Q: What does r2SCAN+U give for Dy2Co(SO4)2(TeO3)2 (P-1) (at 300 K)?
A: The cubic-to-harmonic force ratio in percent at classical thermal displacements is 14.

Task: estimate the r²SCAN result for BiIn3O8Sr2 (R3m) (at T = 600 K).
Answer: cubic-to-harmonic force ratio in percent at classical thermal displacements 26, four-phonon percentage of the total scattering rate of heat-carrying phonons 10 and tunnelling contribution as a percentage of thermal conductivity 21